Computed values

r²SCAN run on Ag1 Ba2 In2 in C2/m, Tl substitutional on In (3-fold site), 1 in every 12 substituted finished: energy of substitution = 0.21 eV
rev-vdW-DF2 run on H1 Na1 Se1 in P4mm finished: E_onset (α = 10 μm⁻¹) = 3.679 eV, optical reflectance for 589 nm light = 12.25 %, 589 nm refractive index = 2.071, extinction coefficient at 589 nm = 0.098, 193 nm refractive index = 1.818, extinction coefficient at 193 nm = 1.346
r²SCAN run on minrecordite (CaZn(CO3)2) finished: computed electronic band gap = 4.80 eV
r²SCAN run on Sr2YSbO6 in P21/c, at 600 K finished: ω at 50% κ_ph accumulation = 57 cm-1, ω at 90% κ_ph accumulation = 217 cm-1
r²SCAN run on Bi2 Br1 Nd1 O4 in P4/mmm finished: conduction-band density-of-states effective mass = 0.30 mₑ, effective density of states for electrons at room temperature = 4.1e+18 cm⁻³, energy separation to the next conduction band = 2.00 eV, m_h* = 1.1 mₑ, hole density-of-states effective mass = 2.0 mₑ, effective density of states in the valence band at room temperature = 7.3e+19 cm⁻³
r2SCAN + spin-orbit coupling run on Ca2 Ga2 S3 Se2 in P-3m1, p-type transport finished: Seebeck coefficient at room temperature and a carrier concentration of 1e+18 cm⁻³ = 531 μV K⁻¹, Seebeck coefficient at room temperature and a carrier concentration of 1e+19 cm⁻³ = 336 μV K⁻¹, Seebeck coefficient at room temperature and a carrier concentration of 1e+20 cm⁻³ = 165 μV K⁻¹, Seebeck coefficient at room temperature and a carrier concentration of 1e+21 cm⁻³ = 36 μV K⁻¹
GGA-PBEsol run on Hg1 O2 Rb2 in I4/mmm, (110) plane strained biaxially by -2% finished: minimum optical phonon frequency ω_min at the Γ point (imaginary modes negative) = 53.01 cm-1, average κ_L at room temperature = 2.325 W/m·K, lattice thermal conductivity perpendicular to the c axis at room temperature = 1.875 W/m·K, lattice thermal conductivity parallel to c (300 K) = 3.222 W/m·K, average κ_L at room temperature (isotopically pure) = 2.333 W/m·K
Eliashberg theory (on r2SCAN's linear response, with PBEsol's spin-orbit correction) run on Hf2 Sn1 in P63/mmc, spin-orbit: if heavy finished: superconducting transition temperature from isotropic Eliashberg theory = 0.0 K, anisotropic Eliashberg Tc with the r2SCAN functional (incl. SOC correction, if any) = 0.0 K, electron-phonon interaction constant λ = 0.17, r2SCAN logarithmically averaged phonon energy ħω_log, with the spin-orbit coupling correction if any = 12.0 meV, Sommerfeld coefficient γ (r2SCAN, SOC-corrected where applicable) = 2.07 mJ/(mol K²), λ × mean-squared phonon energy from r2SCAN (SOC correction included, if any) = 30 meV²
r²SCAN run on Fe2 Si2 Sr1 in I4/mmm finished: V/N = 17.8 Å³ per atom
r²SCAN run on N1 Ti2 Zn1 Zr1 in P4/mmm finished: Re(ε) at 633 nm = 6.7, ε_2 at 633 nm = 22
r²SCAN run on Ge2 Rh1 Y1 in R-3m finished: zz component of the Y electric-field-gradient tensor in its principal axis system = 1.94 ×10²¹ V/m², η_Q(Y) = 0.00, zz component of the Rh electric-field-gradient tensor in its principal axis system = 3.87 ×10²¹ V/m², η_Q(Rh) = 0.00, zz component of the Ge electric-field-gradient tensor in its principal axis system = 5.27 ×10²¹ V/m², η_Q(Ge) = 0.00
r²SCAN run on Cu1 Mn1 S4 Zn2 in I-42m finished: volume-normalized absorption cross section of a small nanosphere in water (400–700 nm) = 2.8 μm²/μm³, volume-normalized absorption cross section of a small nanosphere in water (700–1350 nm) = 16 μm²/μm³